Calculated properties

| formula | symmetry | theory | calculated electronic band gap [eV] |
|---|---|---|---|
| monoclinic Ag2 Ba1 Bi2 O6 | C2/m | HSE06 | 0.00 |